First-principles data

r2SCAN gives PtIr in I4₁/amd, no. 141 a resistivity times mean free path, ρλ (in the basal plane) of 4.785 10⁻¹⁶ Ω m² and a resistivity times mean free path, ρλ (along c) of 8.675 10⁻¹⁶ Ω m².